We ran r²SCAN+rVV10 on YLaSe$_{3}$ [Fddd, No. 70] and found that its magnetic moment per formula unit is 0.00 μB. When VCo [P6$_{3}$/mmc, No. 194] is calculated with DFT (r2SCAN) (remark: another spin order may be lower), the magnetic moment per formula unit is 0.63 μB.